Computed values

r2SCAN+rVV10 predicts that a-Sb0.51Se0.26Ge0.17Te0.06 (remark: a learned potential made the glass; its conductivities tend to be high) has a k_min(300 K) in the Cahill-Pohl model of 0.31 W/mK, a κ_min (Cahill-Pohl, high-T limit) of 0.32 W/mK, a compressional wave velocity of 2.62 km/s and a transverse sound speed c_T of 1.45 km/s.
r2SCAN+rVV10 gives amorphous Si67Zr17Al9Mg7 oxynitride with 28% N (remark: a learned potential made the glass) a k_min(300 K) in the Cahill-Pohl model of 1.2 W/mK, a κ_min (Cahill-Pohl, high-T limit) of 1.5 W/mK, a compressional wave velocity of 6.70 km/s and a transverse sound speed c_T of 3.86 km/s.
r2SCAN+rVV10 gives amorphous Zr36Al26Nb23Y15 oxide (remark: a learned potential made the glass) a k_min(300 K) in the Cahill-Pohl model of 1.1 W/mK, a κ_min (Cahill-Pohl, high-T limit) of 1.3 W/mK, a compressional wave velocity of 6.02 km/s and a transverse sound speed c_T of 3.08 km/s.
r2SCAN+rVV10 gives a-Te0.68Ge0.32 (remark: a learned potential made the glass; its conductivities tend to be high) a k_min(300 K) in the Cahill-Pohl model of 0.25 W/mK, a κ_min (Cahill-Pohl, high-T limit) of 0.26 W/mK, a compressional wave velocity of 2.29 km/s and a transverse sound speed c_T of 1.25 km/s.
r2SCAN+rVV10 predicts that amorphous Ge12Si8Te80 (remark: a learned potential made the glass; its conductivities tend to be high) has a k_min(300 K) in the Cahill-Pohl model of 0.23 W/mK, a κ_min (Cahill-Pohl, high-T limit) of 0.24 W/mK, a compressional wave velocity of 2.21 km/s and a transverse sound speed c_T of 1.19 km/s.
r2SCAN+rVV10 gives amorphous Ge8Se52Te40 (remark: a learned potential made the glass; its conductivities tend to be high) a k_min(300 K) in the Cahill-Pohl model of 0.23 W/mK, a κ_min (Cahill-Pohl, high-T limit) of 0.23 W/mK, a compressional wave velocity of 2.07 km/s and a transverse sound speed c_T of 1.10 km/s.
r2SCAN+rVV10 predicts that amorphous Si71La19Sr10 oxide (remark: a learned potential made the glass) has a k_min(300 K) in the Cahill-Pohl model of 0.90 W/mK, a κ_min (Cahill-Pohl, high-T limit) of 1.0 W/mK, a compressional wave velocity of 4.97 km/s and a transverse sound speed c_T of 2.84 km/s.
r2SCAN+rVV10 gives a-As0.5Te0.3Sn0.15Sb0.05 (remark: a learned potential made the glass; its conductivities tend to be high) a k_min(300 K) in the Cahill-Pohl model of 0.30 W/mK, a κ_min (Cahill-Pohl, high-T limit) of 0.30 W/mK, a compressional wave velocity of 2.49 km/s and a transverse sound speed c_T of 1.37 km/s.
r2SCAN+rVV10 gives a-Si–La–O–N (37.3 at.% Si, 2.8 at.% La, 22.2 at.% O and 37.7 at.% N) (remark: a learned potential made the glass) a k_min(300 K) in the Cahill-Pohl model of 1.4 W/mK, a κ_min (Cahill-Pohl, high-T limit) of 1.8 W/mK, a compressional wave velocity of 8.06 km/s and a transverse sound speed c_T of 4.61 km/s.
r2SCAN+rVV10 predicts that a-Hf0.75Lu0.25Ox (remark: a learned potential made the glass) has a k_min(300 K) in the Cahill-Pohl model of 0.86 W/mK, a κ_min (Cahill-Pohl, high-T limit) of 0.94 W/mK, a compressional wave velocity of 4.47 km/s and a transverse sound speed c_T of 2.36 km/s.
r2SCAN+rVV10 predicts that a-Hf0.52Zr0.24Ta0.15Al0.09Ox (remark: a learned potential made the glass) has a k_min(300 K) in the Cahill-Pohl model of 0.97 W/mK, a κ_min (Cahill-Pohl, high-T limit) of 1.1 W/mK, a compressional wave velocity of 5.02 km/s and a transverse sound speed c_T of 2.68 km/s.
r2SCAN+rVV10 gives a-S0.4Te0.29Se0.16Ge0.15 (remark: a learned potential made the glass; its conductivities tend to be high) a k_min(300 K) in the Cahill-Pohl model of 0.27 W/mK, a κ_min (Cahill-Pohl, high-T limit) of 0.28 W/mK, a compressional wave velocity of 2.32 km/s and a transverse sound speed c_T of 1.26 km/s.
r2SCAN+rVV10 predicts that a-Ga0.4In0.31Hf0.29Ox (remark: a learned potential made the glass) has a k_min(300 K) in the Cahill-Pohl model of 0.91 W/mK, a κ_min (Cahill-Pohl, high-T limit) of 1.0 W/mK, a compressional wave velocity of 4.84 km/s and a transverse sound speed c_T of 2.51 km/s.
r2SCAN+rVV10 gives a-Se0.43Ge0.38Sb0.19 (remark: a learned potential made the glass; its conductivities tend to be high) a k_min(300 K) in the Cahill-Pohl model of 0.34 W/mK, a κ_min (Cahill-Pohl, high-T limit) of 0.35 W/mK, a compressional wave velocity of 2.73 km/s and a transverse sound speed c_T of 1.53 km/s.
r2SCAN+rVV10 predicts that amorphous silicon aluminum zirconium strontium oxynitride (Si0.42Al0.23Zr0.23Sr0.12O0.81N0.637) (remark: a learned potential made the glass) has a k_min(300 K) in the Cahill-Pohl model of 1.2 W/mK, a κ_min (Cahill-Pohl, high-T limit) of 1.4 W/mK, a compressional wave velocity of 6.55 km/s and a transverse sound speed c_T of 3.56 km/s.
r2SCAN+rVV10 predicts that amorphous Si79Ca21 oxynitride with 36% N (remark: a learned potential made the glass) has a k_min(300 K) in the Cahill-Pohl model of 1.2 W/mK, a κ_min (Cahill-Pohl, high-T limit) of 1.5 W/mK, a compressional wave velocity of 7.06 km/s and a transverse sound speed c_T of 3.97 km/s.
r2SCAN+rVV10 gives a-Al0.63Zr0.37Ox (remark: a learned potential made the glass) a k_min(300 K) in the Cahill-Pohl model of 1.3 W/mK, a κ_min (Cahill-Pohl, high-T limit) of 1.6 W/mK, a compressional wave velocity of 6.96 km/s and a transverse sound speed c_T of 3.71 km/s.
r2SCAN+rVV10 gives a-Sn0.31Ge0.28In0.22Ga0.19Ox (remark: a learned potential made the glass) a k_min(300 K) in the Cahill-Pohl model of 0.92 W/mK, a κ_min (Cahill-Pohl, high-T limit) of 1.0 W/mK, a compressional wave velocity of 5.00 km/s and a transverse sound speed c_T of 2.55 km/s.
r2SCAN+rVV10 gives amorphous Ge34As28Te38 (remark: a learned potential made the glass; its conductivities tend to be high) a k_min(300 K) in the Cahill-Pohl model of 0.32 W/mK, a κ_min (Cahill-Pohl, high-T limit) of 0.33 W/mK, a compressional wave velocity of 2.65 km/s and a transverse sound speed c_T of 1.48 km/s.
r2SCAN+rVV10 gives a-Zn0.8Si0.2Ox (remark: a learned potential made the glass) a k_min(300 K) in the Cahill-Pohl model of 0.97 W/mK, a κ_min (Cahill-Pohl, high-T limit) of 1.1 W/mK, a compressional wave velocity of 5.29 km/s and a transverse sound speed c_T of 2.55 km/s.
r2SCAN+rVV10 gives a-S0.68Ge0.16Sb0.1As0.06 (remark: a learned potential made the glass; its conductivities tend to be high) a k_min(300 K) in the Cahill-Pohl model of 0.31 W/mK, a κ_min (Cahill-Pohl, high-T limit) of 0.31 W/mK, a compressional wave velocity of 2.44 km/s and a transverse sound speed c_T of 1.36 km/s.
r2SCAN+rVV10 predicts that a-La0.4Al0.38Ge0.22Ox (remark: a learned potential made the glass) has a k_min(300 K) in the Cahill-Pohl model of 0.88 W/mK, a κ_min (Cahill-Pohl, high-T limit) of 0.98 W/mK, a compressional wave velocity of 5.01 km/s and a transverse sound speed c_T of 2.65 km/s.
r2SCAN+rVV10 gives a-Si0.44H0.3C0.19O0.07 (2.209 g/cm3) (remark: a learned potential made the glass) a k_min(300 K) in the Cahill-Pohl model of 1.3 W/mK, a κ_min (Cahill-Pohl, high-T limit) of 1.7 W/mK, a compressional wave velocity of 7.22 km/s and a transverse sound speed c_T of 4.31 km/s.
r2SCAN+rVV10 gives amorphous zinc indium tin oxide (In/(Zn+In+Sn) = 0.4, Sn/(Zn+In+Sn) = 0.1) (remark: a learned potential made the glass) a k_min(300 K) in the Cahill-Pohl model of 0.89 W/mK, a κ_min (Cahill-Pohl, high-T limit) of 0.99 W/mK, a compressional wave velocity of 4.83 km/s and a transverse sound speed c_T of 2.43 km/s.
r2SCAN+rVV10 predicts that a-Hf0.62Al0.22Si0.08Zr0.08Ox (remark: a learned potential made the glass) has a k_min(300 K) in the Cahill-Pohl model of 0.97 W/mK, a κ_min (Cahill-Pohl, high-T limit) of 1.1 W/mK, a compressional wave velocity of 5.10 km/s and a transverse sound speed c_T of 2.64 km/s.
r2SCAN+rVV10 gives a-Se0.64Sb0.17Te0.1Ge0.09 (remark: a learned potential made the glass; its conductivities tend to be high) a k_min(300 K) in the Cahill-Pohl model of 0.26 W/mK, a κ_min (Cahill-Pohl, high-T limit) of 0.26 W/mK, a compressional wave velocity of 2.25 km/s and a transverse sound speed c_T of 1.22 km/s.
r2SCAN+rVV10 gives a-Al0.77Si0.23Ox (remark: a learned potential made the glass) a k_min(300 K) in the Cahill-Pohl model of 1.4 W/mK, a κ_min (Cahill-Pohl, high-T limit) of 1.8 W/mK, a compressional wave velocity of 7.57 km/s and a transverse sound speed c_T of 4.24 km/s.
r2SCAN+rVV10 predicts that amorphous Hf60Zr28Si12 oxide (remark: a learned potential made the glass) has a k_min(300 K) in the Cahill-Pohl model of 0.97 W/mK, a κ_min (Cahill-Pohl, high-T limit) of 1.1 W/mK, a compressional wave velocity of 5.05 km/s and a transverse sound speed c_T of 2.68 km/s.
r2SCAN+rVV10 predicts that amorphous silicon aluminum oxynitride (Si0.91Al0.09O0.387N1.046) (remark: a learned potential made the glass) has a k_min(300 K) in the Cahill-Pohl model of 1.5 W/mK, a κ_min (Cahill-Pohl, high-T limit) of 2.2 W/mK, a compressional wave velocity of 9.33 km/s and a transverse sound speed c_T of 5.43 km/s.
r2SCAN+rVV10 predicts that amorphous aluminum scandium oxynitride (Al0.8Sc0.2O0.83N0.447) (remark: a learned potential made the glass) has a k_min(300 K) in the Cahill-Pohl model of 1.4 W/mK, a κ_min (Cahill-Pohl, high-T limit) of 1.9 W/mK, a compressional wave velocity of 8.39 km/s and a transverse sound speed c_T of 4.56 km/s.
r2SCAN+rVV10 predicts that amorphous silicon magnesium oxynitride (Si0.81Mg0.19O1.576N0.156) (remark: a learned potential made the glass) has a k_min(300 K) in the Cahill-Pohl model of 1.2 W/mK, a κ_min (Cahill-Pohl, high-T limit) of 1.4 W/mK, a compressional wave velocity of 6.48 km/s and a transverse sound speed c_T of 3.82 km/s.
r2SCAN+rVV10 gives a-Al0.39Sn0.32Zn0.29Ox (remark: a learned potential made the glass) a k_min(300 K) in the Cahill-Pohl model of 1.1 W/mK, a κ_min (Cahill-Pohl, high-T limit) of 1.3 W/mK, a compressional wave velocity of 5.85 km/s and a transverse sound speed c_T of 3.05 km/s.